DFT results

Task: estimate the r2SCAN meta-GGA result for the Co 2p core level of α-CoSn3 (reference: CoTe2, in space group 164).
Answer: Fermi-level-referenced binding energy (BE) 777.92 eV, core-level binding energy shift -0.14 eV, core-level binding energy shift due to initial-state effects 0.15 eV and final-state relaxation component of ΔBE -0.29 eV

Task: estimate the r2SCAN meta-GGA result for the W 4f core level of D03 TaW3 (reference: tungsten, in space group 229).
Answer: Fermi-level-referenced binding energy (BE) 30.85 eV, core-level binding energy shift -0.55 eV, core-level binding energy shift due to initial-state effects -0.53 eV and final-state relaxation component of ΔBE -0.02 eV